First-principles data

We ran r2SCAN+rVV10 on rhombohedral Sb(0001) on top of cubic ScSe(100) and found that its ideal work of separation is 0.76 J/m², its minimum interfacial distance is 3.02 Å and its work function of the film minus that of the substrate is 1.36 eV.
We ran r2SCAN+rVV10 on cubic CsBr(110) on top of orthorhombic GeSe(001) and found that its ideal work of separation is 0.23 J/m², its minimum interfacial distance is 3.16 Å and its interface dipole is -0.65 eV.